Q: What does PBEsol+DMFT give for Al$_{2}$CuCo$_{3}$ (space group P3m1)?
A: The electronic heat capacity coefficient γ is 42.570 mJ/(mol K²).

Q: What does PET-OMAD-S (machine-learned potential) give for TaWNbRu (space group F-43m)?
A: The lowest optical phonon at the zone centre (negative if imaginary) is 140.0 cm⁻¹, the mean linear thermal expansion coefficient at 300 K is 6.537 10⁻⁶/K, the mean Grüneisen parameter at 300 K is 1.919, the heat capacity at constant pressure at 300 K is 95.48 J/(mol K) and the entropy at 298.15 K is 133.24 J/(mol K).

Task: estimate the GGA-PBEsol result for ScLaSi (space group I4/mmm).
Answer: lowest optical phonon at the zone centre (negative if imaginary) 77.79 cm⁻¹, mean linear thermal expansion coefficient at 300 K 8.056 10⁻⁶/K, mean Grüneisen parameter at 300 K 0.928, heat capacity at constant pressure at 300 K 73.62 J/(mol K) and entropy at 298.15 K 108.12 J/(mol K)

Q: What does r²SCAN give for Al$_{4}$PdSi (space group R$\bar{3}$m)?
A: The energy above hull is 28 meV/atom, the cohesive energy is 4.16 eV/atom, the states at Fermi level is 0.30 per eV per atom, the unenhanced Sommerfeld coefficient is 4.20 mJ/(mol K²) and the density is 3.84 g/cm³.

Q: What does r²SCAN give for Al$_{2}$Ir (space group Pnma)?
A: The energy above hull is 38 meV/atom, the cohesive energy is 5.61 eV/atom, the states at Fermi level is 0.22 per eV per atom, the unenhanced Sommerfeld coefficient is 1.56 mJ/(mol K²), the density is 9.24 g/cm³ and the formation energy with spin-orbit coupling is -0.828 eV/atom.

Q: What does r²SCAN give for Al$_{8}$Mn$_{4}$Tb (space group I4/mmm)?
A: The energy above hull is 0.0 meV/atom, the states at Fermi level is 0.30 per eV per atom, the unenhanced Sommerfeld coefficient is 9.2 mJ/(mol K²), the density is 4.90 g/cm³ and the net moment without 4f moments is 0.00 μB per formula unit.

Task: estimate the r²SCAN result for ScInP$_{2}$O$_{8}$ (space group I$\bar{4}$m2).
Answer: vibrational entropy (50 K) 7 J/(mol K), vibrational entropy (100 K) 36 J/(mol K), vibrational entropy (200 K) 113 J/(mol K), vibrational entropy (298 K) 181 J/(mol K), vibrational entropy (600 K) 342 J/(mol K) and vibrational entropy (1000 K) 481 J/(mol K)

Q: What does r²SCAN give for PtPd$_{2}$Co (space group P4/mmm)?
A: The energy above hull is 58 meV/atom, the cohesive energy is 4.68 eV/atom, the states at Fermi level is 0.90 per eV per atom, the unenhanced Sommerfeld coefficient is 8.44 mJ/(mol K²), the density is 13.74 g/cm³ and the formation energy with spin-orbit coupling is -0.020 eV/atom.

Task: estimate the r²SCAN result for Zr3PtAl3Si2 (space group P-62m).
Answer: energy above hull 87 meV/atom, cohesive energy 5.62 eV/atom, states at Fermi level 0.62 per eV per atom, unenhanced Sommerfeld coefficient 13.23 mJ/(mol K²), density 6.55 g/cm³ and formation energy with spin-orbit coupling -0.851 eV/atom

Task: estimate the r²SCAN result for MgTaCoRu (space group F-43m).
Answer: energy above hull 38 meV/atom, cohesive energy 5.41 eV/atom, states at Fermi level 0.18 per eV per atom, unenhanced Sommerfeld coefficient 1.68 mJ/(mol K²), density 10.6 g/cm³ and formation energy with spin-orbit coupling -0.241 eV/atom

Task: estimate the GGA-PBEsol result for ordered InP$_{0.4}$As$_{0.4}$Sb$_{0.2}$ (space group Imm2).
Answer: lowest optical phonon at the zone centre (negative if imaginary) 33.03 cm⁻¹, mean linear thermal expansion coefficient at 300 K 3.878 10⁻⁶/K, mean Grüneisen parameter at 300 K 0.474, heat capacity at constant pressure at 300 K 47.00 J/(mol K) and entropy at 298.15 K 76.80 J/(mol K)

Q: What does PBEsol+DMFT give for ordered PtCo$_{2}$Al$_{0.5}$Ga$_{2.5}$ (space group I4/mmm)?
A: The electronic heat capacity coefficient γ is 5.772 mJ/(mol K²).